Calculated properties

CASN (CaAlSiN$_{3}$) (#4), conduction-band electrons by HSE06 + SOC -> S (600 K, doping 1e+18 cm⁻³) -601 uV/K, S (600 K, doping 1e+19 cm⁻³) -403 uV/K, S (600 K, doping 1e+20 cm⁻³) -211 uV/K, S (600 K, doping 1e+21 cm⁻³) -74 uV/K
Ag$_{5}$(PO$_{4}$)Te (#129), conduction-band electrons by HSE06 + SOC -> S (600 K, doping 1e+18 cm⁻³) -438 uV/K, S (600 K, doping 1e+19 cm⁻³) -247 uV/K, S (600 K, doping 1e+20 cm⁻³) -95 uV/K
Sr$_{2}$ZnP$_{2}$ (#36), holes by r2SCAN + SOC -> S (600 K, doping 1e+18 cm⁻³) 537 uV/K, S (600 K, doping 1e+19 cm⁻³) 342 uV/K, S (600 K, doping 1e+20 cm⁻³) 172 uV/K, S (600 K, doping 1e+21 cm⁻³) 78 uV/K
Al$_{2}$SiO (#122), holes by HSE06 + SOC -> S (600 K, doping 1e+18 cm⁻³) 22 uV/K, S (600 K, doping 1e+19 cm⁻³) 27 uV/K, S (600 K, doping 1e+20 cm⁻³) 68 uV/K, S (600 K, doping 1e+21 cm⁻³) 61 uV/K
silica (SiO$_{2}$) (#148), holes by HSE06 + SOC (remark: The holes are so heavy that they may hop rather than move in bands, which the calculation assumes) -> S (600 K, doping 1e+18 cm⁻³) 794 uV/K, S (600 K, doping 1e+19 cm⁻³) 596 uV/K, S (600 K, doping 1e+20 cm⁻³) 397 uV/K, S (600 K, doping 1e+21 cm⁻³) 196 uV/K
ilmenite NaSbO3 (R-3), holes by HSE06 + SOC (remark: The holes are so heavy that they may hop rather than move in bands, which the calculation assumes) -> S (600 K, doping 1e+18 cm⁻³) 905 uV/K, S (600 K, doping 1e+19 cm⁻³) 707 uV/K, S (600 K, doping 1e+20 cm⁻³) 508 uV/K, S (600 K, doping 1e+21 cm⁻³) 311 uV/K
Sr$_{2}$BiVO$_{6}$ (#36), conduction-band electrons by r2SCAN + SOC -> S (600 K, doping 1e+18 cm⁻³) -678 uV/K, S (600 K, doping 1e+19 cm⁻³) -480 uV/K, S (600 K, doping 1e+20 cm⁻³) -282 uV/K, S (600 K, doping 1e+21 cm⁻³) -91 uV/K
HgCdSeS (#160), holes by r2SCAN + SOC (remark: The undoped crystal's own electrons and holes change the coefficient by 10 μV/K or more up to 10¹⁸ per cm³ at 300 K, up to 10¹⁹ at 600 K and up to 10²⁰ at 900 K, and the second set's often at heavier doping and lower temperature too. Those values, of which some even have their sign reversed, hang on the gap, and on giving electrons and holes the same relaxation time. r2SCAN usually makes a gap too narrow. HSE06 gives these bands a gap of 0.58 eV) -> S (600 K, doping 1e+18 cm⁻³) -94 uV/K, S (600 K, doping 1e+19 cm⁻³) 227 uV/K, S (600 K, doping 1e+20 cm⁻³) 215 uV/K, S (600 K, doping 1e+21 cm⁻³) 87 uV/K
AlSiP (#160), conduction-band electrons by HSE06 + SOC -> S (600 K, doping 1e+18 cm⁻³) -646 uV/K, S (600 K, doping 1e+19 cm⁻³) -448 uV/K, S (600 K, doping 1e+20 cm⁻³) -255 uV/K, S (600 K, doping 1e+21 cm⁻³) -83 uV/K
β-BaZn$_{2}$As$_{2}$ (#139), conduction-band electrons by HSE06 + SOC -> S (600 K, doping 1e+18 cm⁻³) -176 uV/K, S (600 K, doping 1e+19 cm⁻³) -242 uV/K, S (600 K, doping 1e+20 cm⁻³) -92 uV/K
CsCO$_{2}$N$_{5}$ (#15), conduction-band electrons by r2SCAN + SOC (remark: The electrons are so heavy that they may hop rather than move in bands, which the calculation assumes) -> S (600 K, doping 1e+18 cm⁻³) -861 uV/K, S (600 K, doping 1e+19 cm⁻³) -663 uV/K, S (600 K, doping 1e+20 cm⁻³) -464 uV/K, S (600 K, doping 1e+21 cm⁻³) -266 uV/K
bromine monochloride (BrCl) (#63), conduction-band electrons by HSE06 + SOC -> S (600 K, doping 1e+18 cm⁻³) -802 uV/K, S (600 K, doping 1e+19 cm⁻³) -603 uV/K, S (600 K, doping 1e+20 cm⁻³) -406 uV/K, S (600 K, doping 1e+21 cm⁻³) -220 uV/K
tetradymite-type Sb2Te2Se (R-3m), electrons by r2SCAN + SOC (remark: The undoped crystal's own electrons and holes change the coefficient by 10 μV/K or more up to 10¹⁸ per cm³ at 300 K, up to 10¹⁹ at 600 K and up to 10¹⁹ at 900 K, and the second set's often at heavier doping and lower temperature too. Those values, of which some even have their sign reversed, hang on the gap, and on giving electrons and holes the same relaxation time. r2SCAN usually makes a gap too narrow. HSE06 gives these bands a gap of 0.03 eV) -> S (600 K, doping 1e+19 cm⁻³) -199 uV/K, S (600 K, doping 1e+20 cm⁻³) -112 uV/K
orthorhombic aluminum molybdate, holes by hybrid DFT (HSE06) -> S (600 K, doping 1e+18 cm⁻³) 764 uV/K, S (600 K, doping 1e+19 cm⁻³) 565 uV/K, S (600 K, doping 1e+20 cm⁻³) 368 uV/K, S (600 K, doping 1e+21 cm⁻³) 179 uV/K
aluminium fluoride (AlF$_{3}$) (#221), holes by HSE06 + SOC -> S (600 K, doping 1e+18 cm⁻³) 858 uV/K, S (600 K, doping 1e+19 cm⁻³) 660 uV/K, S (600 K, doping 1e+20 cm⁻³) 462 uV/K, S (600 K, doping 1e+21 cm⁻³) 264 uV/K
MgCdSn$_{2}$As$_{4}$ (#82), holes by HSE06 + SOC -> S (600 K, doping 1e+18 cm⁻³) 567 uV/K, S (600 K, doping 1e+19 cm⁻³) 372 uV/K, S (600 K, doping 1e+20 cm⁻³) 196 uV/K, S (600 K, doping 1e+21 cm⁻³) 81 uV/K